Compound	Space group	System	Method	Remark	Result
double perovskite NbInCa₂O₆	-	(010) surface, O-terminated, with O beneath	r2SCAN	-	energy of occupied surface states above the valence band maximum 0.54 eV; unoccupied surface-state position below the conduction band edge 0.64 eV; direction-averaged surface stress (tensile positive) -0.1 N/m
PdK₂Br₂Cl₂	Pmm2, No. 25	-	r2SCAN+rVV10	-	nearest-neighbour bond length d(Pd–Cl) 2.34 angstrom; nearest-neighbour bond length d(Pd–Br) 2.44 angstrom; nearest-neighbour bond length d(K–Cl) 3.19 angstrom
WZnO₄	P2/c, No. 13	Li_Zn center	HSE06	-	(1+/0) donor level above the valence band 0.13 eV; (1+/0) donor level below the conduction band 4.25 eV; (0/1-) acceptor level above the valence band 0.67 eV; (0/1-) acceptor level below the conduction band 3.72 eV
Cd₂Na₃AsO₆	C2/m, No. 12	Si_As center, at the chemical potential limit most favorable to the defect	r2SCAN with HSE06 band edges	further charges may be stable	formation energy E_f of the defect with charge 0 for a Fermi level at the top of the valence band 1.33 eV; formation energy E_f of the defect with charge -1 for a Fermi level at the top of the valence band 2.75 eV